Simulation summary

Compound  Symmetry  Case  Theory  Remark  Result
TaNiAl  Imma, No. 74  -  DFT-r2SCAN  -  interband part of Im ε(ω) at a photon energy of 0.5 eV 76; interband part of Im ε(ω) at a photon energy of 0.75 eV 52; interband part of Im ε(ω) at a photon energy of 1 eV 35; interband part of Im ε(ω) at a photon energy of 1.25 eV 32; interband part of Im ε(ω) at a photon energy of 1.5 eV 29; interband part of Im ε(ω) at a photon energy of 2 eV 21
alpha-quartz silicon(IV) oxide  -  complex formed by a Mg substitutional on Si and a B substitutional on Si  DFT-HSE06  B_Si–Mg_Si(-3) may not be converged  E$_{bind}$ (n-type limit, E$_{F}$ = E$_{c}$, positive means attraction) -1.86 eV
BaIrSbO$_{6}$  P312, No. 149  -  r2SCAN and HSE06  -  largest thickness-shear coupling k² 0.6 %; largest effective e$_{31}$ of a substrate-clamped film 0.24 C/m²; maximum energy harvesting figure of merit 0.53 GPa
SrCaZr$_{8}$(PO$_{4}$)$_{12}$  P$\bar{1}$, No. 2  -  DFT-r2SCAN  -  E_above_hull 1 meV per atom; atomisation energy per atom 6.26 eV per atom; ρ 3.22 g/cm3